DFT results

We ran PBE on Al2 As3 B1 (I4̄m2, tetragonal) and found that its volume is 20.2 Å³/atom. We ran vdW-DF-cx on B2 CoAl (Pm-3m) (at 5 GPa) and found that its volume is 11.0 Å³/atom.